{"formula": "GeTiS₂Se₂", "sg": "No. 156", "xc": "rVV10", "volume of the conventional unit cell [Å³]": 260.8, "number of atoms in the cell": 12, "volume per atom [Å³]": 21.74}
{"formula": "SrAu3", "sg": "R-3m", "xc": "PBEsol", "unit cell volume (hexagonal axes) [Å³]": 281.3, "number of atoms in the cell": 12}
{"formula": "CsRb2BiF6", "sg": "R3", "xc": "PBEsol", "volume of the conventional unit cell (hexagonal axes, Z = 3) [Å³]": 701.4}
{"formula": "B2 ScCu", "xc": "r2SCAN", "unit cell volume (Z = 1) [Å³]": 33.90, "volume per atom [Å³]": 16.95}
{"formula": "Rn", "sg": "No. 229", "xc": "LDA", "cell volume V [Å³]": 112.0, "number of atoms in the cell": 2}
{"formula": "Mo₂Co₅Ru", "sg": "No. 38", "xc": "PBEsol", "unit-cell volume [Å³]": 185.1, "number of atoms in the cell": 16}
{"formula": "NH₄(HF)₄F", "sg": "No. 88", "xc": "r2SCAN+rVV10", "volume of the conventional unit cell (56 atoms) [Å³]": 507.4}
{"formula": "Pb₃Sn₂S₅", "sg": "No. 12", "xc": "r2SCAN", "conventional cell volume [Å³]": 516.7, "number of formula units Z": 2}
{"formula": "MgIr2Sn2", "sg": "P-3m1", "xc": "SOGGA11", "cell volume V [Å³]": 96.07, "number of atoms in the cell": 5}
{"formula": "cubic SrZrO3", "sg": "Pm-3m", "xc": "PBEsol", "unit cell volume (Z = 1) [Å³]": 70.63, "volume per atom [Å³]": 14.13}
{"formula": "Hf₂CO", "sg": "No. 123", "xc": "r2SCAN", "cell volume V [Å³]": 48.06, "number of atoms in the cell": 4}
{"formula": "AgSnSb", "sg": "No. 216", "xc": "AM05", "cell volume V (12 atoms) [Å³]": 305.3, "volume per atom [Å³]": 25.45}
{"formula": "TiSiN", "sg": "No. 109", "xc": "PBE", "unit cell volume [Å³]": 137.1, "number of atoms in the cell": 12, "volume per atom [Å³]": 11.42}
{"formula": "AuSbAs₂", "sg": "No. 122", "xc": "PBEsol", "volume of the unit cell [Å³]": 427.7, "number of formula units Z": 4}
{"formula": "Lu₂FeCoC₂", "sg": "No. 115", "xc": "r2SCAN", "unit cell volume [Å³]": 174.2, "number of formula units Z": 2, "volume per atom [Å³]": 14.52}
{"formula": "AgAl", "sg": "No. 10", "xc": "N12", "unit-cell volume (6 atoms) [Å³]": 99.27}
{"formula": "Ce₃AlCrS₇", "sg": "No. 173", "xc": "r2SCAN", "unit cell volume (24 atoms) [Å³]": 540.5, "volume per atom [Å³]": 22.52}
{"formula": "ordered Sn₀.₃₇₅Si₀.₆₂₅", "sg": "No. 215", "xc": "HSE06", "unit cell volume (8 atoms) [Å³]": 201.3, "volume per atom [Å³]": 25.16}
{"formula": "CaPdF₆", "sg": "No. 148", "xc": "PBE", "remark": "doubtful", "conventional cell volume (hexagonal axes) [Å³]": 378.9, "number of formula units Z": 3}
{"formula": "HfTi₃CrN₄", "sg": "No. 8", "xc": "r2SCAN", "unit cell volume [Å³]": 194.1, "number of atoms in the cell": 18}
{"formula": "LuTaO₄ (lutetium tantalate)", "sg": "No. 119", "xc": "HSE06", "unit-cell volume (12 atoms) [Å³]": 171.2}
{"formula": "Ti₄In₃", "sg": "No. 139", "xc": "r2SCAN", "unit cell volume [Å³]": 268.0, "number of atoms in the cell": 14, "volume per atom [Å³]": 19.14}
{"formula": "TiNi₄", "sg": "No. 87", "xc": "EAM (force field)", "cell volume V [Å³]": 119.1, "number of formula units Z": 2}
{"formula": "Rb₂GeTeO₆", "sg": "No. 146", "xc": "r2SCAN", "unit cell volume (hexagonal axes) [Å³]": 464.7, "number of formula units Z": 3}
{"formula": "pyrochlore yttrium hafnate", "sg": "No. 227", "xc": "r2SCAN+rVV10", "unit cell volume (88 atoms) [Å³]": 1134}
{"formula": "Sr₂HfZrO₆", "sg": "No. 127", "xc": "MACE-MPA-0+D3(BJ) (machine-learned potential)", "cell volume [Å³]": 278.5, "number of formula units Z": 2, "volume per atom [Å³]": 13.93}
{"formula": "WAlSe₄", "sg": "No. 47", "xc": "PET-OMAD-S (machine-learned potential)", "volume of the conventional unit cell (12 atoms) [Å³]": 259.3}
{"formula": "CoPd₂Be₁₅", "sg": "No. 156", "xc": "r2SCAN", "unit-cell volume (18 atoms) [Å³]": 154.3, "volume per atom [Å³]": 8.570}
{"formula": "Zr₂Ni₁₂P₇", "sg": "No. 174", "xc": "r2SCAN", "volume of the unit cell [Å³]": 246.8, "number of formula units Z": 1}
{"formula": "SrYAuSe₃", "sg": "No. 63", "xc": "r2SCAN+rVV10", "unit cell volume [Å³]": 600.2, "number of atoms in the cell": 24}
{"formula": "PbSe2", "sg": "Pnnm", "xc": "AM05", "volume of the unit cell (6 atoms) [Å³]": 189.2}
{"formula": "TiTaV₂Ge₂", "sg": "No. 99", "xc": "SevenNet-0 (machine-learned potential)", "volume of the unit cell [Å³]": 91.80, "number of formula units Z": 1}